Simulation summary

With r²SCAN, we obtain for MoPt2Ag (No. 123) a Mo 4d partial density of states at the Fermi level per eV per Mo atom of 0.98, a Pt 5d partial density of states at the Fermi level per eV per Pt atom of 0.43 and an Ag 4d partial density of states at the Fermi level per eV per Ag atom of 0.076.

Calculations on AgTiS2 (No. 166) with r²SCAN yield an Ag 4d partial density of states at the Fermi level per eV per Ag atom of 0.023, a Ti 3d partial density of states at the Fermi level per eV per Ti atom of 1.19 and a S 3p partial density of states at the Fermi level per eV per S atom of 0.099.